DFT results

Calculations on cubic cobalt monosilicide [F-43m, cubic] with DFT (PBE) yield a unit cell volume of 131.2 Å³, a number of formula units Z of 4 and a volume per atom of 16.40 Å³.